First-principles data

Task: estimate the DFT (r2SCAN) result for Mn3Nb6O11 in P-3m1.
Answer: magnetic moment 0.00 μB per formula unit

Q: What does r2SCAN+rVV10 give for full-Heusler Fe2TiGe in Fm-3m?
A: The magnetic moment is 0.00 μB per formula unit.

Task: estimate the hybrid DFT (HSE06) result for CrSe2 in Pa-3 (remark: another spin order may be lower).
Answer: magnetic moment 2.06 μB per formula unit

Task: estimate the DFT (r2SCAN) result for KNi2(PO4)2 in R-3 (remark: the magnetic order is undecided).
Answer: magnetic moment 3.00 μB per formula unit

Q: What does DFT (r2SCAN) give for KCr3Mn4O12 in Im-3 (remark: another spin order may be lower)?
A: The magnetic moment is 23.0 μB per formula unit.

Q: What does DFT (r2SCAN) give for FeI2O6 in P21?
A: The magnetic moment is 0.00 μB per formula unit.

Task: estimate the DFT (r2SCAN) result for FeCoNiGe in Pmn21.
Answer: magnetic moment 0.00 μB per formula unit

Task: estimate the DFT (PBEsol) result for spinel-type LiNiO2 (remark: another spin order may be lower).
Answer: magnetic moment 1.00 μB per formula unit

Q: What does DFT (r2SCAN) give for Pd6AuCd in P-6m2?
A: The magnetic moment is 0.98 μB per formula unit.

Task: estimate the DFT (r2SCAN) result for Cs2MoCl4Br2 in I4/mmm (remark: other calculations of this phase find no net moment).
Answer: magnetic moment 2.00 μB per formula unit

Q: What does DFT (PBE) give for Ti2Al5Si in P4/mmm?
A: The magnetic moment is 0.00 μB per formula unit.

Task: estimate the DFT (r2SCAN) result for NaPt2RhO6 in R3.
Answer: magnetic moment 0.00 μB per formula unit

Task: estimate the DFT (PBE) result for Hf2Co3Pt3B2 in P4mm (remark: another spin order may be lower).
Answer: magnetic moment 0.56 μB per formula unit

Q: What does r2SCAN+rVV10 give for Co4SbTe7 in P3m1?
A: The magnetic moment is 0.00 μB per formula unit.

Task: estimate the r2SCAN+rVV10 result for Na2MnHfTe4 in P2/m.
Answer: magnetic moment 0.00 μB per formula unit

Task: estimate the DFT (r2SCAN) result for B3AsP2 in P3m1.
Answer: magnetic moment 0.00 μB per formula unit

Task: estimate the TASK result for CdMnTe2 in Pmm2 (remark: not the ground state).
Answer: magnetic moment 5.00 μB per formula unit

Q: What does r2SCAN+rVV10 give for TiAg5 in Cmmm (remark: another spin order may be lower)?
A: The magnetic moment is 1.61 μB per formula unit.

Q: What does DFT (r2SCAN) give for V72ZnGe23N24 in Fmm2 (remark: the magnetic order is undecided)?
A: The magnetic moment is 0.86 μB per formula unit.

Q: What does r2SCAN+rVV10 give for B1 AgF?
A: The magnetic moment is 0.00 μB per formula unit.

Q: What does r2SCAN+rVV10 give for MoReTe4 in P-6m2 (remark: another spin order may be lower)?
A: The magnetic moment is 0.97 μB per formula unit.

Task: estimate the DFT (r2SCAN) result for BiCl in C2/m.
Answer: magnetic moment 0.00 μB per formula unit

Task: estimate the RPBE result for Cr5B3 in I4/mcm.
Answer: magnetic moment 0.00 μB per formula unit

Q: What does DFT (r2SCAN) give for Ni3Zn2 in Fdd2?
A: The magnetic moment is 0.00 μB per formula unit.